DFT results

O3ScV (Ibca, #73); r²SCAN+U (remark: the magnetic order is undecided); total spin moment: 2.0 μB/formula unit
BiMn2O6 (P-31m, #162); r²SCAN+U; magnetic moment: 0.00 μB per formula unit
CsCuGd2S4 (Cmcm, #63); r²SCAN+rVV10; magnetic moment per formula unit: 0.00 μB
NiFeZr4Ru3Te4 (P-43m); r²SCAN+rVV10; magnetic moment: 0.00 μB per formula unit
C3Hf2Nb (P-3m1, #164); DFT-r2SCAN; total spin moment: 0.00 μB per formula unit
Co2Na4O5Rb2 (P42/mnm, #136); r²SCAN+U; total magnetic moment per formula unit: 0.00 μB
Nb2CrB2 (P4/mbm); DFT-r2SCAN (remark: the magnetic order is undecided); magnetic moment per formula unit: 0.16 μB
Sr5W3O14 (Aea2); DFT-r2SCAN; total magnetic moment per formula unit: 0.00 μB
CrGaRu (I4mm, #107); DFT-r2SCAN; net moment per formula unit: 0.00 μB
BePRb (Pmn21, #31); r²SCAN+rVV10; net magnetic moment: 0.00 μB per formula unit
Sc4GeS3 (R-3m); DFT-r2SCAN; net magnetic moment per formula unit: 0.00 μB
NpIr2 (Fd-3m); DFT (LDA); total magnetic moment: 3.15 μB per formula unit